We ran DFT-r2SCAN on K4Au5Sn (C2/m) and found that its magnetic moment is 0.00 μB/formula unit. When Fe2O3 (C2) is calculated with r2SCAN+U, the magnetic moment is 2.5 μB/formula unit. When LiZr3Pd2N (Fd-3m) is calculated with DFT-r2SCAN, the magnetic moment is 0.00 μB/formula unit. We ran DFT-r2SCAN on Ba2YIrO6 (Fm-3m) and found that its magnetic moment is 2.0 μB/formula unit. We ran r2SCAN+rVV10 on Ti2CSb2 (R-3m) and found that its magnetic moment is 0.00 μB/formula unit. We ran r2SCAN+D4 on YCuTe2 (P-3m1) and found that its magnetic moment is 0.00 μB/formula unit. When K3Ag9Sb4S12 (I-4) is calculated with DFT-r2SCAN, the magnetic moment is 0.00 μB/formula unit. We ran DFT-PBE on YbNbO4 (C2/c) and found that its magnetic moment is 1.00 μB/formula unit. When Sc3Nb2Sn3B (P63/mcm) is calculated with DFT-r2SCAN, the magnetic moment is 0.00 μB/formula unit. When ScHf2N3 (P-3m1) is calculated with DFT-r2SCAN, the magnetic moment is 0.00 μB/formula unit. When Hf3OsPt4In2 (P4/mmm) is calculated with DFT-r2SCAN, the magnetic moment is 0.00 μB/formula unit. We ran DFT-r2SCAN on NaNb2O4 (P-6m2) and found that its magnetic moment is 0.31 μB/formula unit. When CoMoTe4 (P63/mmc) is calculated with r2SCAN+rVV10, the magnetic moment is 0.00 μB/formula unit. We ran r2SCAN+rVV10 on CuHgTeI (Pmc21) and found that its magnetic moment is 0.00 μB/formula unit. We ran r2SCAN+rVV10 on Nb3F7 (I4/mmm) and found that its magnetic moment is 0.00 μB/formula unit. When LaNiRuP2 (I-4m2) is calculated with DFT-r2SCAN, the magnetic moment is 0.56 μB/formula unit.